Computed values

- WC-type NbN in P-6m2, (30-31) surface: DFT-PBEsol γ_surf 2.96 J m⁻²
- MgCr3S4 in No. 15: DFT-r2SCAN formation enthalpy -1.03 eV/atom
- La6Zn5Ga in No. 65: DFT-r2SCAN reflectance (λ = 450 nm) 62 %, reflectance (λ = 550 nm) 63 %, reflectance (λ = 633 nm) 59 %, reflectance (λ = 650 nm) 59 %
- Ga3VO7 in R3m, O vacancy, site 9b at 0.2 0.8 0.77, in the growth that favours it most: r²SCAN with HSE06 band edges (remark: further charges may be stable; The perfect crystal gains by a distortion that a defect or a carrier set off in another calculation, so it is probably unstable at 0 K, and these numbers are for the undistorted form) energy of defect formation with the Fermi level at the gap centre 0.59 eV
- Ba2ZnInN in P21/m: r²SCAN+rVV10 nearest-neighbour Zn–N distance 1.92 Å, nearest-neighbour Ba–N distance 2.67 Å, nearest-neighbour Zn–In distance 2.74 Å
- K4Mn3Cl10 in No. 139: r²SCAN+U+rVV10 shifted to the HSE06 gap optical absorption edge at 1 μm⁻¹ (direct transitions only) 5.66 eV, calculated blueshift of the absorption onset from the bandgap 0.22 eV, optical absorption edge at 10 μm⁻¹ (direct transitions only) 5.79 eV, direct absorption coefficient at 589 nm 0.00 per μm, ideal solar cell efficiency for a 0.5 μm thick absorber with direct absorption only 0.0 %
- Ir2HfAl in No. 139, 193Ir Mössbauer effect: DFT-r2SCAN isomeric shift of iridium referred to Ir metal 0.28 mm/s
- WOTe7Cl5 in No. 54: r²SCAN+rVV10 shifted to the HSE06 gap index of refraction along a at a wavelength of 589 nm 3.45, refractive index for 589 nm light polarised parallel to the b-axis 3.27, RI at 589 nm (along c) 3.80